DFT results

EuZn$_{2}$Sn$_{2}$ (space group P4/nmm) was studied in r²SCAN, where its energy above hull equals 13 meV/atom, its cohesive energy equals 2.73 eV/atom, its states at Fermi level equals 0.20 per eV per atom, its unenhanced Sommerfeld coefficient equals 2.35 mJ/(mol K²), its density equals 7.30 g/cm³ and its formation energy with spin-orbit coupling equals -0.397 eV/atom.
Within r²SCAN, SrIr$_{4}$Zn$_{8}$ (space group I4/mmm) is found to have an energy above hull of 15 meV/atom, a cohesive energy of 3.56 eV/atom, a states at Fermi level of 0.35 per eV per atom, an unenhanced Sommerfeld coefficient of 10.7 mJ/(mol K²), a density of 11.06 g/cm³ and a formation energy with spin-orbit coupling of -0.315 eV/atom.